At the ab initio molecular dynamics (r2SCAN, at a learned potential's melting point) level, alpha-Al shows a latent heat of melting from ab initio MD of 15.8 kJ/mol, a solid-to-liquid volumetric change at the melting point of 10.7 %, a V_solid at the calculated melting point Tm (ab initio MD) of 17.18 A^3/atom, an AIMD liquid density at the calculated melting point of 2.36 g/cm³, an atom-averaged self-diffusivity of the melt at the predicted melting point from first-principles molecular dynamics of 4.0 10⁻⁵ cm²/s and an electronic DOS at EF of the melt from ab initio molecular dynamics at the calculated melting temperature of 0.42 per eV and atom.
At the ab initio molecular dynamics (r2SCAN, at a learned potential's melting point) level, ZrSnTe (P4/nmm) shows a latent heat of melting from ab initio MD of 98.4 kJ/mol, a solid-to-liquid volumetric change at the melting point of 18.6 %, a V_solid at the calculated melting point Tm (ab initio MD) of 26.05 A^3/atom, an AIMD liquid density at the calculated melting point of 6.05 g/cm³, an atom-averaged self-diffusivity of the melt at the predicted melting point from first-principles molecular dynamics of 1.0 10⁻⁵ cm²/s and an electronic DOS at EF of the melt from ab initio molecular dynamics at the calculated melting temperature of 0.64 per eV and atom.
According to ab initio molecular dynamics (r2SCAN, at a learned potential's melting point), Ru₂VIn (P4/mmm) has a latent heat of melting from ab initio MD of 146.8 kJ/mol, a solid-to-liquid volumetric change at the melting point of 9.8 %, a V_solid at the calculated melting point Tm (ab initio MD) of 15.83 A^3/atom, an AIMD liquid density at the calculated melting point of 8.79 g/cm³, an atom-averaged self-diffusivity of the melt at the predicted melting point from first-principles molecular dynamics of 1.8 10⁻⁵ cm²/s and an electronic DOS at EF of the melt from ab initio molecular dynamics at the calculated melting temperature of 0.92 per eV and atom.
At the ab initio molecular dynamics (r2SCAN, at a learned potential's melting point) level, LuZn11 (Pm-3m) (temperature: melting, phases: both) shows a latent heat of melting from ab initio MD of 164 kJ/mol, a solid-to-liquid volumetric change at the melting point of 6.0 %, an AIMD liquid density at the calculated melting point of 7.18 g/cm³, an atom-averaged self-diffusivity of the melt at the predicted melting point from first-principles molecular dynamics of 1.5 10⁻⁵ cm²/s, an electronic DOS at EF of the melt from ab initio molecular dynamics at the calculated melting temperature of 0.31 per eV and atom and a V_solid at the calculated melting point Tm (ab initio MD) of 16.25 A^3/atom.
According to ab initio molecular dynamics (r2SCAN, at a learned potential's melting point), Mn5Si3-type Zr₅Si₃ (P6₃/mcm) (temperature: melting, phases: both) has a latent heat of melting from ab initio MD of 336.0 kJ/mol, a solid-to-liquid volumetric change at the melting point of 5.3 %, an AIMD liquid density at the calculated melting point of 5.07 g/cm³, an atom-averaged self-diffusivity of the melt at the predicted melting point from first-principles molecular dynamics of 3.7 10⁻⁵ cm²/s, an electronic DOS at EF of the melt from ab initio molecular dynamics at the calculated melting temperature of 0.88 per eV and atom and a V_solid at the calculated melting point Tm (ab initio MD) of 21.03 A^3/atom.
At the ab initio molecular dynamics (r2SCAN, at a learned potential's melting point) level, MgAu3Al5 (P4/nmm) shows a latent heat of melting from ab initio MD of 212.4 kJ/mol, a solid-to-liquid volumetric change at the melting point of 1.0 %, a V_solid at the calculated melting point Tm (ab initio MD) of 19.36 A^3/atom, an AIMD liquid density at the calculated melting point of 7.08 g/cm³ and an electronic DOS at EF of the melt from ab initio molecular dynamics at the calculated melting temperature of 0.35 per eV and atom.
At the ab initio molecular dynamics (r2SCAN, at a learned potential's melting point) level, YNbGe (P4/nmm) shows a latent heat of melting from ab initio MD of 129.9 kJ/mol, a solid-to-liquid volumetric change at the melting point of 7.5 %, a V_solid at the calculated melting point Tm (ab initio MD) of 22.76 A^3/atom, an AIMD liquid density at the calculated melting point of 5.76 g/cm³, an atom-averaged self-diffusivity of the melt at the predicted melting point from first-principles molecular dynamics of 2.0 10⁻⁵ cm²/s and an electronic DOS at EF of the melt from ab initio molecular dynamics at the calculated melting temperature of 0.82 per eV and atom.
According to ab initio molecular dynamics (r2SCAN, at a learned potential's melting point), TiNbB₄ (P6/mmm) (temperature: melting, phases: both) has a latent heat of melting from ab initio MD of 466.8 kJ/mol, an AIMD relative volume change upon melting of 17.9 %, an AIMD liquid density at the calculated melting point of 4.45 g/cm³, an atom-averaged self-diffusivity of the melt at the predicted melting point from first-principles molecular dynamics of 8.3 10⁻⁵ cm²/s, an electronic DOS at EF of the melt from ab initio molecular dynamics at the calculated melting temperature of 0.45 per eV and atom and a V_solid at the calculated melting point Tm (ab initio MD) of 9.71 A^3/atom.